V6MnCo (Cmmm) | DFT (r2SCAN) | unit cell volume (48 atoms) 587.0 Å³
TlNpSn2Cl8 (P-1) | r2SCAN+U | unit cell volume (12 atoms) 391.6 Å³ | volume per atom 32.63 Å³
Sm2Zr2O7 (Fd-3m) | DFT (r2SCAN) | unit cell volume (88 atoms) 1199 Å³ | volume per atom 13.63 Å³
Al3VO6 (Pc) | DFT (PBE) | unit cell volume 183.0 Å³ | number of atoms in the cell 20